First-principles data

Calculations on CaMgSr in I4mm, #107 with r²SCAN yield an ε″ (interband, 3 eV) of 3.9 and an ε″ (interband, 5 eV) of 2.1.

Calculations on Al6Ga12In in R-3m, #166 with r²SCAN yield an ε″ (interband, 3 eV) of 9.5 and an ε″ (interband, 5 eV) of 2.3.

Calculations on Au2Ba4In in Cmmm, #65 with r²SCAN yield an ε″ (interband, 0.5 eV) of 35, an ε″ (interband, 0.75 eV) of 29, an ε″ (interband, 1 eV) of 25, an ε″ (interband, 1.25 eV) of 21, an ε″ (interband, 1.5 eV) of 15 and an ε″ (interband, 2 eV) of 6.2.

Calculations on GeLa3Pd3 in Imm2, #44 with r²SCAN yield an ε″ (interband, 0.5 eV) of 48, an ε″ (interband, 0.75 eV) of 41, an ε″ (interband, 1 eV) of 46, an ε″ (interband, 1.25 eV) of 33, an ε″ (interband, 1.5 eV) of 28 and an ε″ (interband, 2 eV) of 15.